LiMnO2 (P21/c) | r²SCAN | crystallographic density D_x 4.29 g/cm³ | E_compound − E_competing phases 32 meV atom⁻¹ | E_coh 4.79 eV atom⁻¹; vs experimental value: LiMnO2 (orthorhombic, Pmmn): density = 4.2 g/cm³